Computed values

According to DFT-r2SCAN, Hf2IrAu3 in P4mm has a lightness (L*) of 74, an a* value of 1, a b* value of -2 and a C* (CIELAB color) of 2.